According to r²SCAN+rVV10, Ba3OSe2 [No. 15] (at T = 300 K) has a phononic part of the thermal conductivity for heat flow along the crystallographic a axis of 0.57 W/m·K, a κL,b of 0.62 W/m·K and a LTC along the c-axis of 0.67 W/m·K.
According to r2SCAN, Gd3(BO3)2F3 [C2/c] (at 300 K) has a phononic part of the thermal conductivity for heat flow along the crystallographic a axis of 1.8 W/m·K, a κL,b of 1.9 W/m·K and a LTC along the c-axis of 2.1 W/m·K.